Simulation summary

We ran PET-OMAD-S (machine-learned potential) on rhombohedral CdGaSbTe [R3m] and found that its atomic volume is 31.2 Å^3/atom.